Computed values

Sr₂Zn₃AlSn₄ (space group P4̄m2) by r2SCAN meta-GGA → unscreened plasma energy of the conduction electrons 4.75 eV, smallest principal value of unscreened ħω_p 0.83 eV, lowest plasmon energy 12.37 eV, αs (opaque sample) 40 %, visible light transmittance of a 10 nm film 17 %, hyperbolic bandwidth 0.76 eV
Sr₃Pd₄Ge₄ (space group Immm) by r2SCAN meta-GGA → unscreened plasma energy of the conduction electrons 3.88 eV, smallest principal value of unscreened ħω_p 2.48 eV, lowest plasmon energy 12.81 eV, negative of the ratio of the real to the imaginary part of the permittivity at 633 nm 0.79, αs (opaque sample) 41 %